Calculated properties

When MnRh<sub>5</sub>S (space group P4/mmm) is calculated with DFT (r2SCAN), the position of the reflectivity dip is 510 nm and the dip reflectivity R<sub>dip</sub> is 57 %.

When KLaSiSe4 (space group P21) is calculated with r²SCAN+rVV10, the mass per unit volume is 4.30 g/cc, the energy relative to competing phases is -43 meV/atom and the E<sub>coh</sub> per atom is 4.46 eV per atom.